Calculated properties

Crystal, Symmetry, Method, Energy above hull (E_hull) [meV per atom], Atomization energy per atom [eV/atom], DOS at the Fermi level [per eV per atom], Bare linear specific-heat coefficient γb [mJ/(mol K²)], Calculated density [g/cm^3]
LaMnNi2, #166, DFT-r2SCAN, 28, 4.37, 0.56, 5.32, 7.01
SrPdAl4, #63, DFT-r2SCAN, 67, 3.84, 0.30, 4.26, 4.22